DFT results

1. InRbTe2 (space group C2/c): r²SCAN+rVV10 volume of the unit cell 2601 Å³, number of atoms in the cell 64
2. c-Si: HSE06+D3 cell volume 156.6 Å³, number of atoms in the cell 8
3. TaTe3Se (space group Ama2): optB88-vdW unit cell volume (20 atoms) 579.8 Å³
4. cubic MoLiCsO4: r²SCAN+rVV10 cell volume (Z = 4) 586.0 Å³
5. VCoO4 (space group Imma): r²SCAN+U unit-cell volume (24 atoms) 224.6 Å³, volume per atom 9.360 Å³
6. VBiPr2O8 (space group I-4m2): DFT (r2SCAN) volume of the unit cell (24 atoms) 386.6 Å³
7. PdSiBr7 (space group P-1): r²SCAN+rVV10 unit-cell volume 569.5 Å³, number of formula units Z 2
8. SnRbCsI6 (space group F-43m): DFT-PBE volume of the conventional unit cell 1709 Å³, number of formula units Z 4, volume per atom 47.47 Å³